Computed values

Q: What does r2SCAN meta-GGA give for CaRh2As2 (P3221)?
A: The magnetic moment per formula unit is 0.00 μB.

Q: What does r²SCANh give for orthorhombic TiOCl (Pmmn) (remark: in its own antiferromagnetic order)?
A: The magnetic moment is 0.00 μB per formula unit.

Task: estimate the r2SCAN meta-GGA result for trigonal Ni2InGa2 (P-3m1).
Answer: magnetic moment 0.00 μB per formula unit

Task: estimate the HSE06 hybrid DFT result for tetragonal CoNi2Ge3 (P4/mmm) (remark: another spin order may be lower).
Answer: net moment per formula unit 1.16 μB

Q: What does r2SCAN meta-GGA give for monoclinic Gd2W4O15 (P21/c)?
A: The net magnetic moment is 0.00 μB per formula unit.

Q: What does r2SCAN meta-GGA give for tetragonal Lu2FeCo5B2 (P4/mbm)?
A: The total magnetization is 5.0 μB per formula unit.

Task: estimate the r²SCAN+rVV10 result for rhombohedral BiAs2Te3I3 (R3).
Answer: M_tot per f.u. 0.00 Bohr magnetons

Q: What does r2SCAN meta-GGA give for LiTiOF (Pc)?
A: The total spin moment per formula unit is 0.00 μB.

Task: estimate the HISS result for orthorhombic Rh3NiGa2 (Cmmm) (remark: another spin order may be lower).
Answer: magnetic moment 1.90 μB/formula unit

Q: What does r2SCAN meta-GGA give for tetragonal Ti2CoSi2 (P4/mbm)?
A: The magnetic moment per formula unit is 0.00 μB.

Task: estimate the GGA-PBE result for cubic Mn4Pt3Sb4 (P-43m).
Answer: total magnetic moment 15.79 μB/formula unit

Task: estimate the r2SCAN meta-GGA result for tetragonal Hf2NiIr5 (P4/mmm).
Answer: net moment per formula unit 0.00 μB

Task: estimate the HSE06 hybrid DFT result for monoclinic BeNiO2 (P2/m).
Answer: net magnetic moment 0.00 μB/formula unit

Q: What does r2SCAN meta-GGA give for trigonal Ni6Be5Si4 (P31m)?
A: The magnetic moment is 0.00 μB/formula unit.

Q: What does r²SCAN+rVV10 give for yellow-phase RbSnI3 (Pnma)?
A: The total magnetic moment is 0.00 μB/formula unit.

Q: What does r²SCAN+rVV10 give for triclinic AlAsI4Br2 (P-1)?
A: The total spin moment per formula unit is 0.00 μB.